DFT results

CaSbF5 (C2/c) | DFT-r2SCAN | hole effective mass at 3° from [101] 3.3 m0 | hole effective mass along the b axis 7.9 m0 | hole effective mass at 2° from [10−1] 8.2 m0
C20H20N4 (P-1) | r2SCAN+rVV10 | hole effective mass at 23° from [01−1] 13 m0 | hole effective mass at 11° from [011] 14 m0 | m_h* (19° from a*) 31 m0
Cr4Na3F12 (R-3) | r2SCAN+U | hole eff. mass (ab plane) 3.8 m0 | c-axis hole effective mass 4.3 m0
GaScS2 (P63/mmc) | DFT-r2SCAN | hole eff. mass (ab plane) 0.38 m0 | c-axis hole effective mass 0.17 m0
Sr3Ba2As4 (P21/c) | r2SCAN+rVV10 | hole eff. mass (28° from a) 1.2 m0 | hole effective mass along the b axis 2.2 m0 | effective hole mass along a direction tilted 28° from the normal to the a–b plane 2.3 m0
VRaRbS4 (P21/m) | r2SCAN+rVV10 | hole effective mass along the b axis 0.74 m0 | hole eff. mass (2° from a) 2.8 m0
Al11MnLaO19 (P63mc) | r2SCAN+U | hole eff. mass (ab plane) 2.1 m0
C12H18ClIrO (P-1) | r2SCAN+rVV10 | hole effective mass at 6° from [11−1] 7.0 m0 | hole effective mass at 19° from [101] 13 m0 | hole effective mass at 26° from the normal to the ac plane 44 m0
In2SrSi2O8 (P21/c) | DFT-r2SCAN | c-axis hole effective mass 2.1 m0 | hole effective mass along the b axis 27 m0
Ce2Br5 (P21/m) | r2SCAN+U | hole eff. mass (2° from a) 2.6 m0 | hole effective mass along the b axis 4.6 m0 | effective hole mass along a direction tilted 2° from the normal to the a–b plane 25 m0
Ge4TeSe3 (R3m) | r2SCAN+rVV10 | hole eff. mass (ab plane) 0.55 m0 | c-axis hole effective mass 0.36 m0
ZnYRbCl6 (P-31c) | r2SCAN+rVV10 | hole eff. mass (ab plane) 6.7 m0